{"formula": "LiHCl2", "sg": "No. 8", "xc": "r2SCAN+rVV10", "mean Bader charge (Li) [e]": 0.90, "mean Bader charge (H) [e]": 0.39, "mean Bader charge (Cl) [e]": -0.64}
{"formula": "c-BN (110)/hexagonal CdSe (11-20) interface", "xc": "r2SCAN+rVV10 with HSE06 band edges", "valence offset (film less substrate) [eV]": -1.40, "conduction offset (film less substrate) [eV]": 2.94}
{"formula": "Sr2MgZn3Sn4", "sg": "No. 115", "xc": "r²SCAN", "nearest neighbours (Zn–Sn) [Å]": 2.62, "nearest neighbours (Mg–Sn) [Å]": 2.84, "nearest neighbours (Sr–Zn) [Å]": 3.54}
{"formula": "TlScSnTe3", "sg": "No. 11", "xc": "r2SCAN+rVV10", "field gradient Vzz (Tl) [×10²¹ V/m²]": 12.3, "field gradient's asymmetry (Tl)": 0.58, "field gradient Vzz (Sc) [×10²¹ V/m²]": -1.38, "field gradient's asymmetry (Sc)": 0.08, "quadrupole coupling size (Sc) [MHz]": 7.32, "highest NQR line (Sc) [MHz]": 1.57}
{"formula": "ordered In0.8Al0.2N", "sg": "No. 160", "xc": "HSE", "formation energy [eV/atom]": -0.2}
{"formula": "K2MgO2", "sg": "No. 72", "xc": "r²SCAN", "formation energy [eV/atom]": -1.9}
{"formula": "RuWO5", "sg": "Amm2", "xc": "WC", "calculated band gap [eV]": 0.0}
{"formula": "Ga4AsP2Sb", "sg": "No. 82", "xc": "HSE", "volume [Å³/atom]": 23}
{"formula": "MnCo3Ga4", "sg": "P4/mmm", "xc": "r²SCAN", "magnetisation [T]": 0.26, "spin polarisation at Fermi level [%]": -18}
{"formula": "BiRuF6", "sg": "R-3", "xc": "r²SCAN", "bulk modulus [GPa]": 22}
{"formula": "Ag2MgSiSe4", "sg": "No. 121", "case": "holes", "xc": "HSE06+SOC", "Seebeck coefficient at 600 K (doping 1e+18 per cm³) [μV/K]": 698, "Seebeck coefficient at 600 K (doping 1e+19 per cm³) [μV/K]": 500, "Seebeck coefficient at 600 K (doping 1e+20 per cm³) [μV/K]": 305, "Seebeck coefficient at 600 K (doping 1e+21 per cm³) [μV/K]": 128}
{"formula": "SrZnIn", "sg": "No. 194", "xc": "r²SCAN", "wavelength (dip in reflectance) [nm]": 440, "reflectance (dip in reflectance) [%]": 31}
{"formula": "barium hydroxybromide", "sg": "No. 186", "xc": "r²SCAN", "field gradient Vzz (Br) [×10²¹ V/m²]": 3.53, "field gradient's asymmetry (Br)": 0.00, "quadrupole coupling size (Br) [MHz]": 26.3, "highest NQR line (Br) [MHz]": 13.2}
{"formula": "Pd6Cu2Al", "sg": "No. 69", "xc": "r²SCAN", "shear modulus [GPa]": 55.0, "Young's modulus [GPa]": 149, "Poisson ratio": 0.36, "density [g/cm³]": 10.5, "hydrostatic bulk modulus [GPa]": 175, "universal anisotropy index": 2.4}
{"formula": "ordered Sn0.125Ge0.875", "sg": "No. 215", "xc": "derived from VASP (r2SCAN) and from the RPA on formation and cohesion (on r2SCAN's orbitals)", "excess of the RPA's formation energy over the functional's [eV per atom]": -0.001}
{"formula": "ZnBr2", "sg": "I41/acd", "case": "Se on Br's site, site 32g at 0.01 -0.0 0.88", "xc": "r2SCAN+rVV10 with HSE06 band edges", "emission width at 300 K (hole capture at charge -1) [eV]": 0.37}
{"formula": "rhombohedral perovskite lanthanum gallate", "case": "Ga on the La site (Ga_La), optimal growth conditions for forming the defect", "xc": "r2SCAN with HSE06 band edges", "formation energy with Fermi level at valence band top (charge 0) [eV]": 2.61, "formation energy with Fermi level at valence band top (charge -1) [eV]": 6.22, "formation energy with Fermi level at valence band top (charge -2) [eV]": 9.32}
{"formula": "CoAlO3", "sg": "No. 148", "case": "for T = 600 K", "xc": "r2SCAN+U", "frequency below which heat is carried (50%) [cm-1]": 147, "frequency below which heat is carried (90%) [cm-1]": 346}
{"formula": "YP2", "sg": "No. 14", "xc": "r²SCAN", "permittivity at 633 nm (ε1)": 17, "permittivity at 633 nm (ε2)": 12}
{"formula": "ZrPt6Ga", "sg": "P4/mmm", "xc": "r²SCAN", "electrons per atom (filled shells, Ga 4p)": 2.1, "band centre from the Fermi level (filled shells, Ga 4p) [eV]": -4.98}
{"formula": "film of YSe (100) on Nb2GaC (0001)", "xc": "r2SCAN+rVV10", "work of separation [J/m²]": 2.27, "shortest distance across [Å]": 2.66, "contact potential [eV]": -2.10}
{"formula": "CdGaAsS", "sg": "No. 160", "case": "holes", "xc": "HSE06+SOC", "highest power factor over relaxation time (300 K) [×10¹⁰ W/(m K² s)]": 5.8, "highest power factor over relaxation time (600 K) [×10¹⁰ W/(m K² s)]": 18, "highest power factor over relaxation time (900 K) [×10¹⁰ W/(m K² s)]": 34}
{"formula": "gallium antimonate", "sg": "No. 12", "case": "shear strain of +2.25% between the [010] and [001] directions", "xc": "MVS", "calculated band gap [eV]": 2.7}
{"formula": "La3Sc", "sg": "No. 12", "xc": "r²SCAN", "field gradient Vzz (Sc) [×10²¹ V/m²]": 0.80, "field gradient's asymmetry (Sc)": 0.17, "quadrupole coupling size (Sc) [MHz]": 4.26, "highest NQR line (Sc) [MHz]": 0.910}